{"compound": "triclinic V₂O₃F₃", "space_group": "P1", "method": "r²SCAN+U", "hole band mass in a direction inclined at 19° to [100] [mₑ]": 29}
{"compound": "cubic YScInGa", "space_group": "F4̄3m", "method": "r2SCAN", "Y 4d contribution to N(E_F) in states per eV per Y atom": 0.56, "Sc 3d contribution to N(E_F) in states per eV per Sc atom": 0.78, "In 5s contribution to N(E_F) in states per eV per In atom": 0.040, "In 5p contribution to N(E_F) in states per eV per In atom": 0.19, "Ga 4s contribution to N(E_F) in states per eV per Ga atom": 0.071, "Ga 4p contribution to N(E_F) in states per eV per Ga atom": 0.16}
{"compound": "CuAu-I ordered InGaAs2", "space_group": "P-4m2", "system": "As on In's site, in the growth that favours it most", "method": "r²SCAN+rVV10 with HSE06 band edges", "remark": "further charges may be stable", "defect formation energy with E_F halfway between the VBM and CBM [eV]": 1.13}
{"compound": "Mg4Ag5In", "space_group": "P4/mmm", "method": "r²SCAN with the coupling to phonons", "electronic heat capacity coefficient calculated with r2SCAN, after any correction for spin-orbit interaction [mJ/(mol K²)]": 8.43}
{"compound": "monoclinic CaCoF₅", "space_group": "Cm", "method": "r²SCAN+U", "principal EFG component V_zz at the Ca site [×10²¹ V/m²]": 2.06, "EFG asymmetry parameter η at the Ca site": 0.61, "abs(C_Q) for Ca [MHz]": 2.03, "Ca NQR frequency ν_NQR (highest line) [MHz]": 0.418, "principal EFG component V_zz at the Co site [×10²¹ V/m²]": 18.8, "EFG asymmetry parameter η at the Co site": 0.33}
{"compound": "rhombohedral Rb₂ZrW₃O₁₂", "space_group": "R3̄m", "method": "r2SCAN", "shortest W–O distance [Å]": 1.88, "shortest Zr–O distance [Å]": 2.08, "shortest Rb–O distance [Å]": 3.15}
{"compound": "tetragonal EuRu₂Si₂", "space_group": "I4/mmm", "system": "(101) facet, outermost layer half a layer of Eu, subsurface Ru", "method": "r2SCAN", "mean of the two principal surface stresses (tension positive) [N/m]": 1.6}
{"compound": "tetragonal Mg₂Ga₉Sn", "space_group": "P4/mmm", "method": "r2SCAN", "C11 [GPa]": 67.2, "C12 [GPa]": 49.0, "C13 [GPa]": 53.8, "C33 [GPa]": 65.9, "C44 [GPa]": 1.5, "C66 [GPa]": 15.0}
{"compound": "tetragonal HfMoO₄", "space_group": "I4₁/amd", "method": "r²SCAN+U", "C11 [GPa]": 594, "C12 [GPa]": 118, "C13 [GPa]": 122, "C33 [GPa]": 588, "C44 [GPa]": 106, "C66 [GPa]": 100}
{"compound": "monoclinic RbNaRe₂O₈", "space_group": "C2/m", "method": "r²SCAN + spin-orbit coupling", "hole-band spin splitting [meV]": 0.00, "valence-band spin-splitting coefficient α [eV Å]": 0.00, "spin splitting of the conduction band [meV]": 0.00, "k-linear conduction-band spin-splitting coefficient [eV Å]": 0.00}
{"compound": "monoclinic aluminium niobate", "space_group": "C2/m", "method": "r²SCANh", "static k value": 12, "experimental value": "static permittivity 12 (ceramic, microwave frequency)"}
{"compound": "rhombohedral Ca₃MnNb₃N₈", "space_group": "R3̄m", "method": "r2SCAN", "shear elastic modulus [GPa]": 130, "tensile modulus [GPa]": 315, "negative ratio of transverse to axial strain": 0.21, "density ρ [g/cm^3]": 5.06, "bulk modulus (K) [GPa]": 182, "A^U": 0.24}